formula; symmetry; theory; result
Cd₄PbTe₅; R3̄m, #166; DFT-r2SCAN; "cell length a 4.357 Å; unit-cell edge length c 53.51 Å; density ρ 7.332 g cm⁻³; average nearest-neighbor distance 3.060 Å"
CaPd₂Sb; Pnma, #62; DFT-r2SCAN; "real part of the dielectric constant at a wavelength of 633 nm 6.0; imaginary part of the dielectric constant at a wavelength of 633 nm 19"